First-principles data

formula & space group & system & theory & result \\
\hline
CaFe2O4-type magnesium aluminate & - & N$_{\mathrm{O}}$ center, Wyckoff position 4c at (0.3, 0.25, 0.83) & HSE06 hybrid DFT & transition level above valence band (+1/0) 0.71 eV; transition level below conduction band (+1/0) 6.43 eV; transition level above valence band (0/-1) 1.94 eV; transition level below conduction band (0/-1) 5.19 eV \\
Eu$_3$Pd$_2$Sn$_2$ & Pbcm & - & r2SCAN meta-GGA & mean Bader basin volume (Eu) 22.2 Å³; mean Bader basin volume (Pd) 25.4 Å³; mean Bader basin volume (Sn) 33.0 Å³ \\